{"formula": "rhombohedral UNbC2", "sg": "R-3m, #166", "xc": "DFT-r2SCAN", "largest site-resolved magnetic moment [μB]": 1.14, "μ0M [T]": 0.00, "magnitude of the spin polarisation P at the Fermi energy [%]": 0.00, "energy advantage of parallel spin alignment over the best alternative arrangement [meV per magnetic atom]": -27}
{"formula": "cubic VNi6Al", "sg": "Fm-3m, #225", "xc": "DFT-r2SCAN", "remark": "the magnetic order is undecided", "largest site-resolved magnetic moment [μB]": 0.33, "μ0M [T]": 0.02, "magnitude of the spin polarisation P at the Fermi energy [%]": 56, "energy advantage of parallel spin alignment over the best alternative arrangement [meV per magnetic atom]": 2}